BiSb3S3 in No. 166 was studied in rVV10, where its unit cell volume (hexagonal axes, Z = 6) equals 1176 Å³.

zinc-blende aluminium nitride was studied in DFT (r2SCAN), where its volume of the unit cell equals 83.45 Å³ and its number of formula units Z equals 4.

Ti2NbCN2 in No. 139 was studied in DFT-PBEsol, where its unit cell volume (12 atoms) equals 119.2 Å³ and its volume per atom equals 9.935 Å³.

Within PET-OMAD-S (machine-learned potential), HfZrRu2Bi2 in No. 115 is found to have a unit-cell volume of 128.8 Å³, a number of atoms in the cell of 6 and a volume per atom of 21.47 Å³.

Within DFT-PBEsol, CaSiF6 in R-3 (remark: doubtful: the pseudopotential, basis or grid may have caused an error) is found to have a cell volume (hexagonal axes, Z = 3) of 336.2 Å³.

InGaPAs in No. 156 was studied in SevenNet-l3i5 (machine-learned potential), where its unit cell volume equals 101.0 Å³, its number of atoms in the cell equals 4 and its volume per atom equals 25.24 Å³.

Within DFT (r2SCAN), CsPt in P63/mmc is found to have a unit cell volume (Z = 2) of 148.5 Å³.

SnZnSe2 in I4/mcm was studied in DFT (LDA), where its cell volume V equals 329.1 Å³ and its number of atoms in the cell equals 16.

CrTiCN in No. 160 was studied in PET-OMat-S (machine-learned potential), where its unit cell volume (hexagonal axes) equals 112.9 Å³ and its number of formula units Z equals 3.

dicobalt boride in No. 140 was studied in DFT (LDA), where its cell volume equals 97.52 Å³, its number of atoms in the cell equals 12 and its volume per atom equals 8.127 Å³.

Within r2SCAN+rVV10, La4As2SeS in No. 74 is found to have a cell volume V of 897.9 Å³ and a number of atoms in the cell of 32.

Within r2SCAN+D4, Ag2HgS2 in No. 12 is found to have a unit-cell volume of 211.0 Å³ and a number of atoms in the cell of 10.

Within DFT (r2SCAN), Hg2Cu3 in No. 12 is found to have a conventional cell volume of 154.1 Å³ and a number of formula units Z of 2.

BaPdTe in No. 186 was studied in DFT-PBE, where its cell volume (6 atoms) equals 192.7 Å³.

NaSiSe2 in No. 13 was studied in r2SCAN+rVV10, where its unit cell volume equals 809.9 Å³ and its number of formula units Z equals 8.

Eu3Mg4Y in No. 123 was studied in hybrid DFT (HSE06), where its unit cell volume (Z = 1) equals 264.3 Å³ and its volume per atom equals 33.04 Å³.